crystal & symmetry & functional & Δn & optical index n \\
\hline
CuMnVO4 & Cmcm & HSE06, on the structure from r2SCAN+U, of the electrons alone, at long wavelengths & 0.243 & 2.247 \\